First-principles data

According to HSE06, on the structure from r2SCAN+U, of the electrons alone, at long wavelengths, tetragonal NiAs<sub>2</sub>O<sub>4</sub> (P4<sub>2</sub>/mbc) has a birefringence of 0.133 and an index of refraction (n) of 1.977.